First-principles data

r2SCAN meta-GGA predicts that RuIr2Zn9 (P63/mmc) has a formation energy of -0.2 eV/atom.

r2SCAN meta-GGA gives Cu3Te2 (P21/m) a formation energy of -0.1 eV/atom.